{"formula": "lead orthoarsenate(10-14) slab", "sg": "R-3m, No. 166", "case": "O termination above 2 O, As and Pb", "xc": "r²SCAN", "calculated gap at face [eV]": 3.33}
{"formula": "molybdenum dinitride(10-10) slab", "sg": "P63/mmc, No. 194", "case": "Mo termination above 4 N", "xc": "r²SCAN", "calculated gap at face [eV]": 0.00}
{"formula": "nickel(II) aluminate(110) slab", "sg": "P4122, No. 91", "case": "Al termination above 2 O", "xc": "r2SCAN+U", "calculated gap at face [eV]": 3.08}